DFT results

[r2SCAN with HSE06 band edges] BaGa(BO3)F2 (P63/m), K on Ba's site (remark: further charges may be stable): zero-phonon line for electron capture in charge state 0 = 5.67 eV, lattice relaxation energy for electron capture by the 0 charge state = 1.51 eV, average phonon energy for electron capture in charge state 0 = 80 meV, Huang–Rhys factor S (lower bound, electron capture, q = 0) = 18.9, classical energy barrier to non-radiative electron capture by the defect in charge state 0 = 2.86 eV, PL band maximum ħω_max for radiative capture of a CBM electron in charge state 0 = 4.16 eV
[PBEsol+D3] N2S3O (Cc), at 8 GPa: theoretical electronic band gap = 1.58 eV
[r2SCAN+rVV10] BiPtTe (P3m1): incompressibility = 58 GPa
[r2SCAN+U shifted to the HSE06 gap] MgVP2O7 (P-1): direct optical absorption onset E_onset at 1 μm⁻¹ = 4.40 eV, theoretical absorption onset relative to the band gap = 0.87 eV, direct optical absorption onset E_onset at 10 μm⁻¹ = 8.02 eV, coefficient of direct absorption for 589 nm light = 0.00 per μm, maximum theoretical PV efficiency for a 0.5-micrometer-thick absorber (direct absorption only) = 0.0 %
[r2SCAN+U] Rb4Np3PuO12 (C2/m): avg. Bader charge (Rb) = 0.84 e, avg. Bader charge (Np) = 2.74 e, avg. Bader charge (Pu) = 2.47 e, avg. Bader charge (O) = -1.17 e
[r²SCAN] Cd2HgZn2Te5 (R3m): wavenumber of the lowest-lying optical phonon at the Brillouin zone centre (negative if imaginary) = 19.87 1/cm, basal-plane (⊥ c) lattice thermal conductivity at T = 300 K = 2.458 W/m·K
[r2SCAN+rVV10] Cmcm HfTe5(021) on R-3c InF3(01-12) (remark: this method failed a lab check: work of separation): work of separation (WoS) = 0.30 J m⁻²
[r²SCAN] YSc2Ni (Immm): imaginary part of the interband dielectric function at 0.5 eV = 49, imaginary part of the interband dielectric function at 0.75 eV = 39, imaginary part of the interband dielectric function at 1 eV = 23, imaginary part of the interband dielectric function at 1.25 eV = 18, imaginary part of the interband dielectric function at 1.5 eV = 16, imaginary part of the interband dielectric function at 2 eV = 12
[r²SCAN] Na6PbO5 (I4mm): shear elastic modulus = 36.4 GPa, Young's modulus = 92.7 GPa, transverse contraction ratio = 0.27, crystal density = 4.30 g cm⁻³, bulk modulus under hydrostatic loading = 67.5 GPa, elastic anisotropy (universal index) = 0.13
[r²SCAN] CaHfIr (P4/nmm): shear elastic modulus = 17.7 GPa, Young's modulus = 49.0 GPa, transverse contraction ratio = 0.39, crystal density = 9.31 g cm⁻³, bulk modulus under hydrostatic loading = 69.9 GPa, elastic anisotropy (universal index) = 1.5
[r²SCAN] YBC5 (Amm2): crystal density = 3.85 g cm⁻³, energy above the lowest-energy combination of other phases = 88 meV/atom, cohesive energy of the solid = 7.10 eV atom⁻¹, density of states at the Fermi level = 0.09 per eV per atom
[HSE06+SOC] Sr3MgTa2O9 (P-3m1), positive charge carriers (holes): Seebeck coefficient at 600 K and a carrier concentration of 1e+18 cm⁻³ = 797 μV K⁻¹, Seebeck coefficient at 600 K and a carrier concentration of 1e+19 cm⁻³ = 598 μV K⁻¹, Seebeck coefficient at 600 K and a carrier concentration of 1e+20 cm⁻³ = 400 μV K⁻¹, Seebeck coefficient at 600 K and a carrier concentration of 1e+21 cm⁻³ = 206 μV K⁻¹